When orthorhombic Cs4NbInP4 in I222 (temperature: 900, bands: hse06, carriers: holes, doping: 19) is calculated with AMSET without the carriers' screening of phonons (r2SCAN's bands fitted to HSE06's, with spin-orbit coupling), the S (AMSET, p = 10¹⁹ cm⁻³, T = 900 K) is 457 μV K⁻¹, the p-type PF_max (AMSET, 900 K) is 1.4 μW/(cm K²), the maximum p-type power factor along the best axis at 900 K from AMSET is 3.8 μW/(cm K²), the p-type power factor anisotropy at 900 K (AMSET, best-axis peak over worst-axis value at the same doping) is 30.1 and the figure of merit zT at 900 K and optimal hole doping, using an assumed value of κ_l is 0.12.